Computed values

Q: What does DFT-r2SCAN give for hexagonal Ta2ScB6 (No. 191)?
A: The formation energy relative to the convex hull is 15 meV/atom, the E_coh is 7.22 eV per atom, the total density of states (TDOS) at E_F is 0.20 per eV per atom, the bare Sommerfeld coefficient is 4.14 mJ/(mol K²), the density ρ is 9.41 g/cm^3 and the formation enthalpy with spin-orbit coupling is -0.873 eV per atom.

Task: estimate the DFT-r2SCAN result for VFe2Zn (Fm-3m).
Answer: formation energy relative to the convex hull 146 meV/atom, E_coh 3.83 eV per atom, total density of states (TDOS) at E_F 1.25 per eV per atom, bare Sommerfeld coefficient 11.76 mJ/(mol K²) and density ρ 7.47 g/cm^3

Q: What does DFT-r2SCAN give for tetragonal AuMnY2C (No. 123)?
A: The formation energy relative to the convex hull is 0.0 meV/atom, the E_coh is 5.12 eV per atom, the total density of states (TDOS) at E_F is 0.37 per eV per atom, the bare Sommerfeld coefficient is 4.40 mJ/(mol K²), the density ρ is 7.68 g/cm^3 and the formation enthalpy with spin-orbit coupling is -0.635 eV per atom.

Task: estimate the DFT-r2SCAN result for hexagonal InV4C2As (No. 187).
Answer: formation energy relative to the convex hull 27 meV/atom, E_coh 5.43 eV per atom, total density of states (TDOS) at E_F 0.52 per eV per atom, bare Sommerfeld coefficient 9.84 mJ/(mol K²) and density ρ 6.90 g/cm^3

Task: estimate the DFT-r2SCAN result for tetragonal Sn4Zn3AgBa2 (No. 115).
Answer: formation energy relative to the convex hull 7 meV/atom, E_coh 2.89 eV per atom, total density of states (TDOS) at E_F 0.28 per eV per atom, bare Sommerfeld coefficient 6.5 mJ/(mol K²), density ρ 6.76 g/cm^3 and formation enthalpy with spin-orbit coupling -0.452 eV per atom

Q: What does DFT-r2SCAN give for hexagonal AlMn3Nb2 (No. 194)?
A: The formation energy relative to the convex hull is 0.0 meV/atom, the E_coh is 4.55 eV per atom, the total density of states (TDOS) at E_F is 0.57 per eV per atom, the bare Sommerfeld coefficient is 7.98 mJ/(mol K²) and the density ρ is 7.07 g/cm^3.

Task: estimate the DFT-r2SCAN result for orthorhombic Sn2IrCa (No. 63).
Answer: formation energy relative to the convex hull 0.0 meV/atom, E_coh 4.56 eV per atom, total density of states (TDOS) at E_F 0.34 per eV per atom, bare Sommerfeld coefficient 3.24 mJ/(mol K²), density ρ 8.77 g/cm^3 and formation enthalpy with spin-orbit coupling -0.620 eV per atom

Task: estimate the DFT-r2SCAN result for cubic IrMoHf2 (No. 225).
Answer: formation energy relative to the convex hull 12 meV/atom, E_coh 7.01 eV per atom, total density of states (TDOS) at E_F 0.85 per eV per atom, bare Sommerfeld coefficient 7.96 mJ/(mol K²), density ρ 15.34 g/cm^3 and formation enthalpy with spin-orbit coupling -0.652 eV per atom

Q: What does DFT-r2SCAN give for orthorhombic Cu3Ba2O6 (No. 69)?
A: The formation energy relative to the convex hull is 67 meV/atom, the E_coh is 4.52 eV per atom, the total density of states (TDOS) at E_F is 0.57 per eV per atom, the bare Sommerfeld coefficient is 14.6 mJ/(mol K²) and the density ρ is 5.55 g/cm^3.

Task: estimate the DFT-r2SCAN result for rhombohedral IrCo3Zr2 (No. 166).
Answer: formation energy relative to the convex hull 36 meV/atom, E_coh 5.88 eV per atom, total density of states (TDOS) at E_F 0.70 per eV per atom, bare Sommerfeld coefficient 9.84 mJ/(mol K²), density ρ 10.27 g/cm^3 and formation enthalpy with spin-orbit coupling -0.433 eV per atom

Q: What does DFT-r2SCAN give for Lu5Ni19B6 (P6/mmm)?
A: The formation energy relative to the convex hull is 6 meV/atom, the E_coh is 5.40 eV per atom, the total density of states (TDOS) at E_F is 0.47 per eV per atom, the bare Sommerfeld coefficient is 33.0 mJ/(mol K²) and the density ρ is 9.81 g/cm^3.

Task: estimate the DFT-r2SCAN result for tetragonal Pd5ZrP (No. 123).
Answer: formation energy relative to the convex hull 0.0 meV/atom, E_coh 4.95 eV per atom, total density of states (TDOS) at E_F 0.36 per eV per atom, bare Sommerfeld coefficient 6.02 mJ/(mol K²) and density ρ 9.91 g/cm^3

Q: What does DFT-r2SCAN give for tetragonal Zn5AgPd4 (No. 123)?
A: The formation energy relative to the convex hull is 15 meV/atom, the E_coh is 3.14 eV per atom, the total density of states (TDOS) at E_F is 0.25 per eV per atom, the bare Sommerfeld coefficient is 5.9 mJ/(mol K²) and the density ρ is 10.01 g/cm^3.

Q: What does DFT-r2SCAN give for trigonal Ga2Ir2Si (No. 164)?
A: The formation energy relative to the convex hull is 100 meV/atom, the E_coh is 5.41 eV per atom, the total density of states (TDOS) at E_F is 0.38 per eV per atom, the bare Sommerfeld coefficient is 4.45 mJ/(mol K²), the density ρ is 12.08 g/cm^3 and the formation enthalpy with spin-orbit coupling is -0.476 eV per atom.

Q: What does DFT-r2SCAN give for tetragonal ZnIr2Mg6 (No. 136)?
A: The formation energy relative to the convex hull is 80 meV/atom, the E_coh is 3.16 eV per atom, the total density of states (TDOS) at E_F is 0.28 per eV per atom, the bare Sommerfeld coefficient is 5.85 mJ/(mol K²), the density ρ is 6.53 g/cm^3 and the formation enthalpy with spin-orbit coupling is -0.256 eV per atom.

Q: What does r²SCAN+rVV10 give for monoclinic RhRuSb6 (No. 12)?
A: The formation energy relative to the convex hull is 34 meV/atom, the E_coh is 3.96 eV per atom, the total density of states (TDOS) at E_F is 0.43 per eV per atom, the bare Sommerfeld coefficient is 8.16 mJ/(mol K²), the density ρ is 7.77 g/cm^3 and the formation enthalpy with spin-orbit coupling is -0.293 eV per atom.

Task: estimate the DFT-r2SCAN result for tetragonal Sn6Rh4Ca (No. 121).
Answer: formation energy relative to the convex hull 0.0 meV/atom, E_coh 4.54 eV per atom, total density of states (TDOS) at E_F 0.26 per eV per atom, bare Sommerfeld coefficient 6.7 mJ/(mol K²), density ρ 8.28 g/cm^3 and formation enthalpy with spin-orbit coupling -0.594 eV per atom

Q: What does r²SCAN+rVV10 give for monoclinic YLaSr2S4 (No. 10)?
A: The formation energy relative to the convex hull is 53 meV/atom, the E_coh is 5.48 eV per atom, the total density of states (TDOS) at E_F is 0.38 per eV per atom, the bare Sommerfeld coefficient is 7.20 mJ/(mol K²) and the density ρ is 4.45 g/cm^3.

Task: estimate the DFT-r2SCAN result for Zr4CoBi2 (I4/mcm).
Answer: formation energy relative to the convex hull 11 meV/atom, E_coh 5.00 eV per atom, total density of states (TDOS) at E_F 0.46 per eV per atom, bare Sommerfeld coefficient 7.63 mJ/(mol K²), density ρ 8.64 g/cm^3 and formation enthalpy with spin-orbit coupling -0.395 eV per atom

Task: estimate the DFT-r2SCAN result for orthorhombic Pd2Mn (No. 62).
Answer: formation energy relative to the convex hull 0.0 meV/atom, E_coh 4.26 eV per atom, total density of states (TDOS) at E_F 0.20 per eV per atom, bare Sommerfeld coefficient 1.41 mJ/(mol K²) and density ρ 9.98 g/cm^3

Q: What does DFT-r2SCAN give for cubic Zn6AgLa2 (No. 225)?
A: The formation energy relative to the convex hull is 94 meV/atom, the E_coh is 2.44 eV per atom, the total density of states (TDOS) at E_F is 0.82 per eV per atom, the bare Sommerfeld coefficient is 17.37 mJ/(mol K²) and the density ρ is 7.00 g/cm^3.

Q: What does DFT-r2SCAN give for tetragonal Mn3CrTa4 (No. 123)?
A: The formation energy relative to the convex hull is 20 meV/atom, the E_coh is 5.70 eV per atom, the total density of states (TDOS) at E_F is 0.32 per eV per atom, the bare Sommerfeld coefficient is 6.00 mJ/(mol K²), the density ρ is 13.66 g/cm^3 and the formation enthalpy with spin-orbit coupling is -0.092 eV per atom.

Q: What does r²SCAN+rVV10 give for monoclinic CuRb2Fr2O2 (No. 12)?
A: The formation energy relative to the convex hull is 5 meV/atom, the total density of states (TDOS) at E_F is 0.20 per eV per atom, the bare Sommerfeld coefficient is 3.29 mJ/(mol K²), the density ρ is 4.37 g/cm^3 and the formation enthalpy with spin-orbit coupling is -0.999 eV per atom.

Q: What does DFT-r2SCAN give for Zr3Ni5 (P4/mmm)?
A: The formation energy relative to the convex hull is 102 meV/atom, the E_coh is 5.39 eV per atom, the total density of states (TDOS) at E_F is 0.56 per eV per atom, the bare Sommerfeld coefficient is 10.56 mJ/(mol K²) and the density ρ is 7.97 g/cm^3.